DFT results

Within r²SCAN+SOC, Sc3Zn2Cd (P4/mmm) is found to have an electronic density of states near the Fermi level (within about 0.2 eV) of 0.801 states/eV per atom.
Within DFT-r2SCAN, Cu$_{5}$AgNi$_{2}$ (C2/m) is found to have an electronic density of states near the Fermi level (within about 0.2 eV) of 0.469 states/eV per atom, a spin polarisation of the electronic states near the Fermi level of -25.19 % and a maximum local spin moment of 0.437 Bohr magnetons.
Within DFT-PBEsol, GaCuLa$_{2}$ (Pmm2) is found to have an electronic density of states near the Fermi level (within about 0.2 eV) of 0.728 states/eV per atom, an average Fermi velocity of 2.986 10⁵ m/s, a Voigt–Reuss–Hill shear modulus of 26.42 GPa, a Young's modulus E in the Hill approximation of 68.11 GPa, an isotropically averaged Drude plasma energy of 3.271 eV and a ρ × λ (directional average) of 18.36 10⁻¹⁶ Ω m².
Within DFT-HSE06, Ru$_{2}$Y$_{2}$GeSi (P4mm) (4 GPa) is found to have an electronic density of states near the Fermi level (within about 0.2 eV) of 0.495 states/eV per atom.
Within DFT-HSE06, Heusler SnPd$_{2}$Sc is found to have an electronic density of states near the Fermi level (within about 0.2 eV) of 0.355 states/eV per atom and an average Fermi velocity of 6.739 10⁵ m/s.
Within optB88-vdW, PtCaP (I4$_{1}$md) is found to have an electronic density of states near the Fermi level (within about 0.2 eV) of 0.327 states/eV per atom.
WC-type HfS (+2.4% biaxial strain in (11$\bar{2}$0), no Poisson relaxation) was studied in DFT (LDA), where its electronic density of states near the Fermi level (within about 0.2 eV) equals 0.066 states/eV per atom.
Within SCAN+rVV10, W$_{2}$B$_{3}$ (Cmcm) (in the unit cell of Cr$_{2}$B$_{3}$) is found to have an electronic density of states near the Fermi level (within about 0.2 eV) of 0.295 states/eV per atom.
Within DFT (LDA), full-Heusler Fe$_{2}$MnSi ((001) in-plane biaxial strain of +2%) is found to have an electronic density of states near the Fermi level (within about 0.2 eV) of 0.862 states/eV per atom, an average Fermi velocity of 1.464 10⁵ m/s, a spin polarisation of the electronic states near the Fermi level of 92.65 %, a maximum local spin moment of 2.278 Bohr magnetons, a magnetocrystalline anisotropy energy (MAE, easy axis positive) of -0.015 meV/atom and a MCA energy density (+ easy axis, − easy plane) of -0.227 MJ/m³.
Within DFT-HSE06, ZnAu$_{3}$ (I4/mmm) is found to have an electronic density of states near the Fermi level (within about 0.2 eV) of 0.249 states/eV per atom and an average Fermi velocity of 14.45 10⁵ m/s.
Within r²SCAN+SOC, NbCr (Pm$\bar{3}$m) (in the unit cell of TiNb) is found to have an electronic density of states near the Fermi level (within about 0.2 eV) of 1.142 states/eV per atom, a maximum local spin moment of 1.981 Bohr magnetons and a max. abs. orbital moment on a single atom of 0.022 Bohr magnetons.
Within DFT-PBEsol, Cr$_{2}$HfSiC$_{4}$ (P3m1) is found to have an electronic density of states near the Fermi level (within about 0.2 eV) of 0.483 states/eV per atom.